{"compound": "InAl3N4", "space_group": "Cm", "method": "r2SCAN meta-GGA", "conventional cell volume [Å³]": 185.9, "number of formula units Z": 2}